NiMnSc2O6 [P21/c], (111) surface, ending in 3 O over 2 O, from the bulk band edges / r2SCAN+U / surface electron affinity 4.59 eV
SmTl [Pm-3m], (110) surface, ending in SmTl over SmTl / r2SCAN meta-GGA / γ_surf 0.86 J m⁻²
Be2STe [I-42d], positive charge carriers (holes) / HSE06 + spin-orbit coupling / maximum PF/τ at 300 K 8.9 ×10¹⁰ W/(m K² s) / maximum PF/τ at 600 K 29 ×10¹⁰ W/(m K² s) / maximum PF/τ at 900 K 50 ×10¹⁰ W/(m K² s)
Pt4Rh2V [C2/m] / r2SCAN meta-GGA / modulus of rigidity 114 GPa / Young modulus 299 GPa / lateral contraction ratio ν 0.31 / mass per unit volume 17 g/cm³ / bulk modulus (K) 258 GPa / A^U 0.45
amorphous La0.8Zr0.2O1.6 on monolayer MoTe2 / r2SCAN meta-GGA (remark: a learned potential made the glass; this method failed its lab check) / density of the insulating layer 6.028 g/cm³ / electronic contribution to the insulator's dielectric constant 4.279
BiFeSbO6 [P312], at 600 K / r2SCAN+U / median mean free path (MFP) of heat-conducting phonons 14 nm / median heat-carrier speed 2.7 km s⁻¹ / median relaxation time of heat-carrying phonons 4.8 ps
La6As2P3Se [C2/m] / r2SCAN+rVV10 / bare Drude plasma energy 2.87 eV / smallest principal value of unscreened ħω_p 2.80 eV / lowest volume plasmon energy E_p 0.87 eV / energy width of the transparent range above the plasmon 0.35 eV / absorptance averaged over the solar spectrum in the opaque limit 68 % / visible light transmission (VLT) through a 10 nm film 49 %
CeCl8Co2 [C2/c] / r2SCAN+U+rVV10 / mean-field ordering temperature 13 K / T_CW 6.4 K / bandwidth of the spin-wave dispersion 4.1 meV / maximum magnon velocity 0.52 km s⁻¹
K2GdIrO6 [Fm-3m] / r2SCAN meta-GGA / electric field gradient (EFG) V_zz at potassium nuclei 0.00 ×10²¹ V/m² / electric field gradient (EFG) V_zz at gadolinium nuclei 0.00 ×10²¹ V/m² / electric field gradient (EFG) V_zz at iridium nuclei 0.00 ×10²¹ V/m² / electric field gradient (EFG) V_zz at oxygen nuclei 6.17 ×10²¹ V/m² / oxygen electric field gradient (EFG) asymmetry parameter 0.00 / absolute value of eQV_zz/h at the oxygen nucleus 3.82 MHz
CaSc4Zn5(101) surface [P4/mmm], d_slab = 13.2 Å / HSE06 hybrid DFT / electronic density of states near the Fermi level (within about 0.2 eV) 0.582 states/eV per atom
Si(100) with a BaSi overlayer, with Sc segregation / r2SCAN with HSE06 band edges (remark: this method failed its lab check) / electron injection barrier 0.15 eV / hole injection barrier 0.97 eV
PtS2Se2Ti [P-3m1], under an applied pressure of 3 GPa / GFN1-xTB (tight binding) (remark: doubtful: it relaxed to a cell whose proportions differ from the given one's by over 8%) / softest optical mode frequency at q = 0 (negative if unstable) 30.29 cm⁻¹
Cu2ScZn9 [I4_1/amd] / r2SCAN meta-GGA / density of states at the Fermi level 0.24 per eV per atom
AgMgO7P2 [C2] / r2SCAN and HSE06 / elastic tensor component C46 16.5 GPa
AgBr3Cd [P2_1/m] / r2SCAN+rVV10 / energy above the convex hull 30 meV per atom / cohesive energy E_c 2.56 eV/atom / mass per unit volume 5.64 g/cm³
HfO4Zr [Pc], defect pair of Mg on the Hf site and Sr on the Hf site, alloy in an ordered configuration / PBE0 (remark: the host may rearrange around Mg_Hf–Sr_Hf(-2)) / pairing energy (positive means attraction) for Mg_{Hf}^-2 + Sr_{Hf}^0 → (Mg_{Hf}–Sr_{Hf})^-2 1.19 eV
MoO2Sn [P2/c] / r2SCAN+U / K_0 125 GPa
CdC10N2H8I2 [Cmmm], electrons / r2SCAN + spin-orbit coupling / thermopower at 900 K for a doping level of 1e+18 cm⁻³ -740 μV/K / thermopower at 900 K for a doping level of 1e+19 cm⁻³ -542 μV/K / thermopower at 900 K for a doping level of 1e+20 cm⁻³ -344 μV/K / thermopower at 900 K for a doping level of 1e+21 cm⁻³ -139 μV/K
Ag2CrPt9 [P4/mmm], ISPIN = 1 / HSE06 hybrid DFT (remark: doubtful: it includes the strain energy of another functional's geometry) / energy relative to the FM-initialized state 2260 meV per Cr atom
BaBiNaO6Ti [F-43m], biaxially strained by -0.5% in the (001) plane / GGA-PBEsol / cell volume per atom 13.1 Å3/atom
SZr [P4/nmm], temperature: 300 K / r2SCAN meta-GGA / median mean free path (MFP) of heat-conducting phonons 12 nm / median heat-carrier speed 2.9 km s⁻¹ / median relaxation time of heat-carrying phonons 3.5 ps
C28H18N6O10Zn2 [P-1] / r2SCAN+rVV10 / energy offset between the first and second valence bands 0.14 eV
EuKS4Si [P2_1/m], Sb on the Si site, sublattice concentration 1/4 / SCAN+rVV10 / electronic density of states near the Fermi level (within about 0.4 eV) 0.595 states/eV per atom / spin polarization ratio near the Fermi energy 88.15 % / total spin moment per cell 25 μ_B / maximum site-projected spin moment 6.330 μ_B
NiMn5O12 [C2/m] / HSE06 hybrid DFT / electronic contribution to the dielectric constant 6.84 / index of refraction 2.62 / Δn 1.203 / reflectance in the transparent region below the gap 0.200 / electronic contribution to the polarizability 29.3 Å³ per formula unit